DFT results

Compound  Symmetry  Method  Result
Zr3Ta  Cmcm  r2SCAN  per-atom electron population of the occupied Zr(4d) states 3.1; band center ε_4d − E_F of occupied Zr states -1.48 eV; per-atom electron population of the occupied Ta(5d) states 4.0; band center ε_5d − E_F of occupied Ta states -1.40 eV
La₂Rh₃CuGe₄  P4̄m2, no. 115  r2SCAN  per-atom electron population of the occupied La(5d) states 2.1; band center ε_5d − E_F of occupied La states -2.62 eV; per-atom electron population of the occupied La(4f) states 0.2; band center ε_4f − E_F of occupied La states -1.83 eV; per-atom electron population of the occupied Rh(4d) states 8.4; band center ε_4d − E_F of occupied Rh states -2.63 eV
Sr₃Ca₂Pt₂  C2/c, no. 15  r2SCAN  per-atom electron population of the occupied Pt(5d) states 9.6; band center ε_5d − E_F of occupied Pt states -2.99 eV
Li3YBi2  P-3m1  r2SCAN  per-atom electron population of the occupied Y(4d) states 1.9; per-atom electron population of the occupied Bi(6s) states 1.7; band center ε_6s − E_F of occupied Bi states -11.18 eV; per-atom electron population of the occupied Bi(6p) states 4.4; band center ε_6p − E_F of occupied Bi states -2.67 eV
Nd2Ni12As7  P-6  r2SCAN  per-atom electron population of the occupied Nd(5d) states 2.5; band center ε_5d − E_F of occupied Nd states -3.17 eV; per-atom electron population of the occupied Ni(3d) states 8.9; band center ε_3d − E_F of occupied Ni states -2.04 eV; per-atom electron population of the occupied As(4s) states 1.6; band center ε_4s − E_F of occupied As states -12.46 eV
Sr2Pd12Si7  P-6  r2SCAN  per-atom electron population of the occupied Pd(4d) states 9.3; band center ε_4d − E_F of occupied Pd states -3.75 eV; per-atom electron population of the occupied Si(3p) states 2.9; band center ε_3p − E_F of occupied Si states -3.82 eV
Sr3In2Ga9  Immm  r2SCAN  per-atom electron population of the occupied In(5s) states 1.2; band center ε_5s − E_F of occupied In states -5.19 eV; per-atom electron population of the occupied In(5p) states 2.0; band center ε_5p − E_F of occupied In states -3.36 eV; per-atom electron population of the occupied Ga(4s) states 1.2; band center ε_4s − E_F of occupied Ga states -6.16 eV
LaMgAu₄Zn₂  R3̄m, no. 166  r2SCAN  per-atom electron population of the occupied La(5d) states 2.3; band center ε_5d − E_F of occupied La states -2.48 eV; per-atom electron population of the occupied La(4f) states 0.2; band center ε_4f − E_F of occupied La states -2.24 eV; per-atom electron population of the occupied Au(5d) states 9.7; band center ε_5d − E_F of occupied Au states -4.92 eV
CuCdGaS₃  Cm, no. 8  r2SCAN  per-atom electron population of the occupied Cu(3d) states 9.8; occupied Cu 3d band center relative to the valence band maximum -1.72 eV; per-atom electron population of the occupied Cd(4d) states 10; occupied Cd 4d band center relative to the valence band maximum -9.07 eV; per-atom electron population of the occupied Ga(4s) states 1.0; occupied Ga 4s band center relative to the valence band maximum -8.84 eV
PaHTe₂  R3m, no. 160  r2SCAN+rVV10  per-atom electron population of the occupied Pa(6d) states 3.1; per-atom electron population of the occupied Pa(5f) states 1.6; occupied Pa 5f band center relative to the valence band maximum -0.98 eV; per-atom electron population of the occupied H(1s) states 1.0; occupied H 1s band center relative to the valence band maximum -3.85 eV; per-atom electron population of the occupied Te(5s) states 1.7
Pt₅SiAs  P4/mmm, no. 123  r2SCAN  per-atom electron population of the occupied Pt(5d) states 9.0; band center ε_5d − E_F of occupied Pt states -3.61 eV; per-atom electron population of the occupied Si(3p) states 2.8; band center ε_3p − E_F of occupied Si states -5.50 eV; per-atom electron population of the occupied As(4s) states 1.9; band center ε_4s − E_F of occupied As states -11.30 eV
Tl2VSe2F  P21/m  r2SCAN  per-atom electron population of the occupied Se(4p) states 4.6; occupied Se 4p band center relative to the valence band maximum -2.88 eV; per-atom electron population of the occupied F(2p) states 5.6; occupied F 2p band center relative to the valence band maximum -4.92 eV
Co3NbO8  Cc  r2SCAN+U  per-atom electron population of the occupied Co(3d) states 7.0; occupied Co 3d band center relative to the valence band maximum -3.07 eV; per-atom electron population of the occupied Nb(4d) states 2.5; occupied Nb 4d band center relative to the valence band maximum -4.22 eV; per-atom electron population of the occupied O(2p) states 4.8; occupied O 2p band center relative to the valence band maximum -3.13 eV
ScGeTe₃  P2₁/m, no. 11  r2SCAN+rVV10  per-atom electron population of the occupied Sc(3d) states 1.7; band center ε_3d − E_F of occupied Sc states -1.93 eV; per-atom electron population of the occupied Ge(4s) states 1.7; band center ε_4s − E_F of occupied Ge states -7.65 eV; per-atom electron population of the occupied Ge(4p) states 2.3; per-atom electron population of the occupied Te(5s) states 1.8
Ti₃Cu₂Ga₄  C2/m, no. 12  r2SCAN  per-atom electron population of the occupied Ti(3d) states 2.9; band center ε_3d − E_F of occupied Ti states -1.61 eV; per-atom electron population of the occupied Cu(3d) states 9.6; band center ε_3d − E_F of occupied Cu states -3.60 eV; per-atom electron population of the occupied Ga(4s) states 1.1; band center ε_4s − E_F of occupied Ga states -7.18 eV
Ag₄ZnCl₆  Cc, no. 9  r2SCAN+rVV10  per-atom electron population of the occupied Ag(4d) states 9.9; occupied Ag 4d band center relative to the valence band maximum -1.85 eV; per-atom electron population of the occupied Zn(3d) states 10; occupied Zn 3d band center relative to the valence band maximum -6.15 eV; per-atom electron population of the occupied Cl(3p) states 5.6; occupied Cl 3p band center relative to the valence band maximum -2.98 eV
MnSnTeO6  P-31c  r2SCAN+U  per-atom electron population of the occupied Te(5s) states 0.7; occupied Te 5s band center relative to the valence band maximum -10.07 eV; per-atom electron population of the occupied Te(5p) states 1.2; occupied Te 5p band center relative to the valence band maximum -5.92 eV; per-atom electron population of the occupied O(2p) states 5.0; occupied O 2p band center relative to the valence band maximum -3.13 eV
Y5PtAu4  P4/mmm  r2SCAN  per-atom electron population of the occupied Y(4d) states 2.1; band center ε_4d − E_F of occupied Y states -2.69 eV; per-atom electron population of the occupied Pt(5d) states 9.0; band center ε_5d − E_F of occupied Pt states -3.40 eV; per-atom electron population of the occupied Au(5d) states 9.6; band center ε_5d − E_F of occupied Au states -5.06 eV
ZrNbSi  P4/nmm, no. 129  r2SCAN  per-atom electron population of the occupied Zr(4d) states 3.1; band center ε_4d − E_F of occupied Zr states -1.83 eV; per-atom electron population of the occupied Nb(4d) states 4.3; band center ε_4d − E_F of occupied Nb states -2.17 eV; per-atom electron population of the occupied Si(3p) states 3.0; band center ε_3p − E_F of occupied Si states -2.90 eV
ordered PtIn₀.₅Ga₀.₅  Pmmn, no. 59  r2SCAN  per-atom electron population of the occupied Ga(4s) states 1.2; band center ε_4s − E_F of occupied Ga states -6.83 eV; per-atom electron population of the occupied Ga(4p) states 2.0; band center ε_4p − E_F of occupied Ga states -4.11 eV
Tl₂SrMgF₆  C2/m, no. 12  r2SCAN  per-atom electron population of the occupied Tl(6s) states 1.9; occupied Tl 6s band center relative to the valence band maximum -2.01 eV; per-atom electron population of the occupied Tl(6p) states 0.4; occupied Tl 6p band center relative to the valence band maximum -2.44 eV; per-atom electron population of the occupied F(2p) states 5.7; occupied F 2p band center relative to the valence band maximum -2.10 eV
Ho₄O₄(BO₃)Cl  P2₁/c, no. 14  r2SCAN  per-atom electron population of the occupied Cl(3p) states 5.5; occupied Cl 3p band center relative to the valence band maximum -2.02 eV
Gd₂IrAl₄Ge₂  I4/mmm, no. 139  r2SCAN  per-atom electron population of the occupied Al(3p) states 2.0; band center ε_3p − E_F of occupied Al states -4.24 eV; per-atom electron population of the occupied Ge(4s) states 1.3; band center ε_4s − E_F of occupied Ge states -8.76 eV; per-atom electron population of the occupied Ge(4p) states 3.0; band center ε_4p − E_F of occupied Ge states -2.89 eV
PdTiTeO₆  P3̄1c, no. 163  r2SCAN  per-atom electron population of the occupied Pd(4d) states 8.4; occupied Pd 4d band center relative to the valence band maximum -1.87 eV; per-atom electron population of the occupied Ti(3d) states 1.9; occupied Ti 3d band center relative to the valence band maximum -3.88 eV; per-atom electron population of the occupied Te(5s) states 0.7; occupied Te 5s band center relative to the valence band maximum -10.07 eV